* BaPr2CoS5 (I4/mcm): r2SCAN energy separation to the next valence band of the same spin 0.17 eV
* Fe2PtCl8 (C2/m): r2SCAN+U+rVV10 energy separation to the next valence band of the same spin 0.00 eV
* Ba2NbVS6 (C2/m): r2SCAN energy separation to the next valence band of the same spin 0.04 eV
* SrFeAlO4 (I-4): r2SCAN+U energy separation to the next valence band of the same spin 0.34 eV
* C8H14Cu2N6O5 (C2/c): r2SCAN+rVV10 energy separation to the next valence band of the same spin 0.00 eV
* Rb3CePu2Se6 (C2/m): r2SCAN+rVV10 energy separation to the next valence band of the same spin 0.39 eV, absolute energy difference between the majority- and minority-spin VBMs 1.63 eV
* NaMnVSe3 (P21/m): r2SCAN energy separation to the next valence band of the same spin 0.16 eV
* BaAc2MnS5 (I4/mcm): r2SCAN+rVV10 energy separation to the next valence band of the same spin 0.00 eV
* RbCoF3 (Pm-3m): r2SCAN+U energy separation to the next valence band of the same spin 0.00 eV
* Na2AmAtO6 (R-3): r2SCAN energy separation to the next valence band of the same spin 0.00 eV
* CaAgPdF6 (C2/c): r2SCAN energy separation to the next valence band of the same spin 0.17 eV
* CeAgH2Br8 (P-1): r2SCAN+rVV10 energy separation to the next valence band of the same spin 0.01 eV
* Rb3Sr2NpS6 (C2/m): r2SCAN+rVV10 energy separation to the next valence band of the same spin 0.20 eV
* C6H16Cl4CoN2 (C2/c): r2SCAN+rVV10 energy separation to the next valence band of the same spin 0.00 eV, absolute energy difference between the majority- and minority-spin VBMs 0.86 eV
* MgInPuCl6 (P-31c): r2SCAN+rVV10 energy separation to the next valence band of the same spin 0.00 eV, absolute energy difference between the majority- and minority-spin VBMs 0.69 eV
* MgFeSnO4 (Imma): r2SCAN+U energy separation to the next valence band of the same spin 0.00 eV
* CeTiO3Cl (C2/m): r2SCAN+U energy separation to the next valence band of the same spin 0.00 eV, absolute energy difference between the majority- and minority-spin VBMs 2.87 eV
* CuGeO3 (P21/c): r2SCAN energy separation to the next valence band of the same spin 0.02 eV
* Rb3NiO3 (Cmcm): r2SCAN+U energy separation to the next valence band of the same spin 0.00 eV
* CuZnP2O7 (P-1): r2SCAN energy separation to the next valence band of the same spin 0.08 eV
* LiAgCo2F8 (Cmmm): r2SCAN+U energy separation to the next valence band of the same spin 0.19 eV
* K2AgFeCl6 (P21/c): r2SCAN+U+rVV10 energy separation to the next valence band of the same spin 0.31 eV
* Rb2SrNiF6 (Fm-3m): r2SCAN+U energy separation to the next valence band of the same spin 0.00 eV
* RbCeMgBr6 (P-31c): r2SCAN+U energy separation to the next valence band of the same spin 0.00 eV, absolute energy difference between the majority- and minority-spin VBMs 1.45 eV
* NaEuP2O7 (P21/c): r2SCAN energy separation to the next valence band of the same spin 0.00 eV
* Tl3Fe2Br8 (P1): r2SCAN+U+rVV10 energy separation to the next valence band of the same spin 0.49 eV
* Ca3Fe2O5Br2 (I4/mmm): r2SCAN+U+rVV10 energy separation to the next valence band of the same spin 0.00 eV